Calculated properties

1. Pd8Pt in I4/mmm: DFT-r2SCAN energy above hull 4 meV/atom, cohesive energy 4.28 eV/atom, states at Fermi level 1.44 per eV per atom, unenhanced Sommerfeld coefficient 30.51 mJ/(mol K²), density 12.88 g/cm³, formation energy with spin-orbit coupling -0.011 eV/atom
2. SrPdAu in C2/m: DFT-r2SCAN energy above hull 58 meV/atom, cohesive energy 3.78 eV/atom, states at Fermi level 0.35 per eV per atom, unenhanced Sommerfeld coefficient 2.46 mJ/(mol K²), density 9.24 g/cm³, formation energy with spin-orbit coupling -0.664 eV/atom